Simulation summary

Zr2AuN [Cmcm, orthorhombic]
functional: DFT-r2SCAN
free-carrier plasma energy without interband screening: 3.22 eV
minimum unscreened ħω_p over polarizations: 2.58 eV
first (lowest) plasmon energy: 14.67 eV
LSPR quality factor −ε′/ε″ (λ = 633 nm): 0.06
solar absorptance of an opaque sample: 44 %
daylight transmittance of a 10 nm film: 24 %

potassium chromite [R-3m, rhombohedral], 300 K
functional: r2SCAN+U
v_median of heat carriers along the axis of smallest κ: 3.0 km/s
median lifetime of the phonons responsible for heat conduction along the hardest heat-flow direction: 12 ps

YGaTe3 [Ama2], electrons
functional: r2SCAN with spin–orbit coupling
remark: The undoped crystal's own electrons and holes change the coefficient by 10 μV/K or more up to 10¹⁸ per cm³ at 600 K and up to 10¹⁹ at 900 K, and the second set's often at heavier doping and lower temperature too. Those values hang on the gap, and on giving electrons and holes the same relaxation time. r2SCAN usually makes a gap too narrow. HSE06 gives these bands a gap of 0.84 eV
largest ratio of power factor to scattering time at 300 K: 6.4 ×10¹⁰ W/(m K² s)
largest ratio of power factor to scattering time at 600 K: 19 ×10¹⁰ W/(m K² s)
largest ratio of power factor to scattering time at 900 K: 33 ×10¹⁰ W/(m K² s)

Sr5BiNi2O10 [I4/mmm, tetragonal]
functional: r2SCAN+U
first-neighbor distance r(Ni–O): 1.88 angstrom
first-neighbor distance r(Bi–O): 2.21 angstrom
first-neighbor distance r(Sr–O): 2.39 angstrom

BaInF5 [P21/c, monoclinic]
functional: DFT-r2SCAN
density of states effective mass for electrons: 0.62 m_e
effective density of states at the conduction band edge at 300 K: 1.2e+19 cm^-3
energy separation to the next conduction band: 0.32 eV
effective mass (holes): 29 m_e
valence band DOS mass: 13 m_e
300 K effective density of valence-band states NV: 1.2e+21 cm^-3

PbOs2O2Cl6 [Immm, orthorhombic]
functional: r2SCAN+rVV10 shifted to the HSE06 gap
direct absorption onset at α = 10 μm⁻¹: 1.98 eV
ideal solar cell efficiency η (thickness L = 0.5 μm, direct absorption): 23.3 %

K3NaV2O7 [C2/m]
functional: DFT-r2SCAN
density of states effective mass for electrons: 6.5 m_e
effective density of states at the conduction band edge at 300 K: 4.2e+20 cm^-3
energy separation to the next conduction band: 0.02 eV
effective mass (holes): 4.7 m_e
valence band DOS mass: 5.6 m_e
300 K effective density of valence-band states NV: 3.3e+20 cm^-3

(110) RuTe7Se32 surface [P1, triclinic]
functional: r2SCAN+rVV10
specific surface energy: 0.19 J/m²

C15H11F3N2O2Pd [Cc, monoclinic]
functional: r2SCAN+rVV10
first-neighbor distance r(H–C): 1.08 angstrom
first-neighbor distance r(N–C): 1.15 angstrom
first-neighbor distance r(C–O): 1.23 angstrom
first-neighbor distance r(C–F): 1.34 angstrom
shortest C–C bond length: 1.39 angstrom
first-neighbor distance r(Pd–C): 1.96 angstrom

(201) MnCo3 surface [Cmmm, orthorhombic]
functional: DFT-r2SCAN
electron work function: 4.68 eV

amorphous (ZnO)0.72(MgO)0.15(SnO2)0.13
functional: DFT-r2SCAN
remark: a learned potential made the glass
static k value: 12.8

ZrIr2Ga [P4/mmm, tetragonal]
functional: DFT-PBEsol
lowest ω_opt(Γ) (< 0 if imaginary): 98.79 cm-1
300 K lattice-scattering resistivity in the basal plane: 22.43 μΩ cm
phonon-induced electrical resistivity in the c direction at 300 K: 5.549 μΩ cm
electron-phonon coupling parameter: 0.220
mean free path of electrons at 300 K: 15.06 nm

Sr4Au6GaSi [Fmm2, orthorhombic]
functional: AM05
remark: doubtful: it includes the strain energy of another functional's geometry
mixing enthalpy with respect to Pmm2 Sr2Au3Ga and Pmm2 Sr2Au3Si: -2.580 meV atom⁻¹

LaZr2Ni [P4/mmm, tetragonal]
functional: DFT-PBEsol
E_form: -0.08 eV atom⁻¹

Sc12C5S7 [P2/m], (10-1) surface
functional: DFT-r2SCAN
specific surface energy: 0.92 J/m²

Na3VH6 [R-3, rhombohedral], at the lattice parameters of Na3CrH6
functional: PET-OMat-S (machine-learned potential)
lowest ω_opt(Γ) (< 0 if imaginary): -225.5 cm-1

Nb4VRh5 [P4/mmm, tetragonal]
functional: DFT-r2SCAN
shear elastic modulus: 87.9 GPa
Young's modulus E: 235 GPa
Poisson ratio: 0.34
D_calc: 10.2 g/cc
bulk modulus (K): 237 GPa
AU: 1.2

Cd3Hg4ZnS8 [Pm, monoclinic], Ga incorporated on the Cd sublattice (GaCd) (site 3 of 3), substituted fraction x = 1/6
functional: SG4
remark: doubtful: it includes the strain energy of another functional's geometry
ΔE_sub: 0.59 eV

K2CdAu4S4 [Ibam, orthorhombic]
functional: DFT-r2SCAN
shear elastic modulus: 8.7 GPa
Young's modulus E: 23.8 GPa
Poisson ratio: 0.37
D_calc: 6.68 g/cc
bulk modulus (K): 31.2 GPa
AU: 0.45

LuSbO3 [Pnma, orthorhombic]
functional: DFT-HSE06
calculated smallest direct band-gap energy Eg,dir: 3.84 eV
calculated band gap with SOC: 3.59 eV

Mo5GeB2 [I4/mcm, tetragonal]
functional: DFT-r2SCAN
shear elastic modulus: 135 GPa
Young's modulus E: 347 GPa
Poisson ratio: 0.29
D_calc: 9.27 g/cc
bulk modulus (K): 271 GPa
AU: 0.27

hexagonal Laves phase ZrV2
functional: DFT-r2SCAN
Zr 4d electron count per atom (filled states): 3.2
occupied Zr 4d band center relative to the Fermi level: -1.25 eV
V 3d electron count per atom (filled states): 3.9
occupied V 3d band center relative to the Fermi level: -1.19 eV

Mn4B2S6O25 [P-3, trigonal]
functional: r2SCAN+U and HSE06
high-frequency dielectric constant: 2.59
ε_ion: 3.91
optical refractive index: 1.61
birefringence: 0.002
reflectance in the transparent region below the gap: 0.055
electronic polarizability: 36.9 Å³ per formula unit

Pb3Zr2TiO9 [Cm, monoclinic], p-type transport
functional: r2SCAN with spin–orbit coupling
maximum PF/τ at 600 K with a Seebeck coefficient of at least 100 μV/K in magnitude: 20 ×10¹⁰ W/(m K² s)